## SrHgAs<sub>2</sub>O<sub>7</sub> in P-1, triclinic
r²SCAN shifted to the HSE06 gap results
direct-transition absorption onset at α = 1 × 10⁴ cm⁻¹: 4.05 eV
calculated absorption threshold measured from the band-gap energy: 0.85 eV
direct-transition absorption onset at α = 10 × 10⁴ cm⁻¹: 4.76 eV
direct-transition absorption coefficient α(589 nm): 0.00 per μm
theoretical maximum power conversion efficiency of a 0.5 μm thick solar cell from direct absorption: 0.5 %

## BaLa<sub>2</sub>FeS<sub>5</sub> in I4/mcm, tetragonal, ferromagnetic
DFT-HSE06 results
total magnetic moment per atom: 0.44 Bohr magnetons per atom

## Zn3GaRhO6 in R3m
DFT-HSE06 results
calculated E<sub>g</sub>^dir: 2.33 eV
calculated E<sub>g</sub>^SOC: 2.31 eV

## FeScGeSe5 in P-1
r²SCAN+rVV10 results
total magnetic moment per atom: 0.00 Bohr magnetons per atom

## Ta4ZnB in P4/mcc
DFT-r2SCAN results
total DOS at the Fermi energy calculated with SOC: 0.50 per eV per atom
cohesive energy including spin-orbit coupling: 6.64 eV per atom

## KIn<sub>4</sub>S<sub>5</sub>Cl in P2<sub>1</sub>/m, monoclinic
DFT-r2SCAN results
potassium electric field gradient (V<sub>zz</sub>): -1.01 ×10²¹ V/m²
K-site field-gradient asymmetry parameter: 0.55
K quadrupolar coupling constant C<sub>Q</sub> (absolute value): 1.48 MHz
K NQR frequency ν<sub>NQR</sub> (highest line): 0.774 MHz
chlorine electric field gradient (V<sub>zz</sub>): -5.97 ×10²¹ V/m²
Cl-site field-gradient asymmetry parameter: 0.45

## paraelectric antimony sulfoiodide in Pnma, orthorhombic, hole carriers
r²SCAN with spin–orbit coupling results
Seebeck coefficient α for a doping density of 1e+18/cm³ at 300 K: 620 μV/K
Seebeck coefficient α for a doping density of 1e+19/cm³ at 300 K: 422 μV/K
Seebeck coefficient α for a doping density of 1e+20/cm³ at 300 K: 233 μV/K
Seebeck coefficient α for a doping density of 1e+21/cm³ at 300 K: 88 μV/K

## Ba2MgIn6 in P-3m1
DFT-r2SCAN results
barium electric field gradient (V<sub>zz</sub>): 0.83 ×10²¹ V/m²
Ba-site field-gradient asymmetry parameter: 0.00
Ba quadrupolar coupling constant C<sub>Q</sub> (absolute value): 4.71 MHz
Ba NQR frequency ν<sub>NQR</sub> (highest line): 2.36 MHz
magnesium electric field gradient (V<sub>zz</sub>): -0.30 ×10²¹ V/m²
Mg-site field-gradient asymmetry parameter: 0.00